DFT results

| compound | symmetry | functional | unit cell volume [Å³] | number of formula units Z |
|---|---|---|---|---|
| TiVMo6N8 | P-3m1 | MACE-MPA-0 (machine-learned potential) | 157.5 | 1 |